Simulation summary

Compound  Symmetry  Case  Functional  Remark  net magnetization [μB/atom]
rubidium iron molybdate  P-3m1  -  vdW-DF2  in its own antiferromagnetic order  0.00
Pt31SnS32  Imm2  -  r²SCANh  -  0.00
NaLiCuF4  Imma  -  r²SCAN+U  -  0.00
Ca2RuO5  P212121  -  r2SCAN  the magnetic order is undecided  0.25
Ba2SiP4  I-42d  -  LAK  -  0.00
InNbO3  R-3  -  r2SCAN  -  0.00
Fe5Pt4Pd  Pmmm  at 8 GPa  r2SCAN  -  1.78
RhPd15Cu4  P4/mmm  -  r2SCAN  -  0.21
NiMn2Se5  Cmcm  -  r²SCAN+rVV10  -  0.00
Co3Se8  R-3  -  r2SCAN  -  0.09
Rb2NaAmBr6  Fm-3m  -  r²SCAN+rVV10  -  0.60
ZnBe3Te4  Pmn21  -  HSE06+D3  -  0.00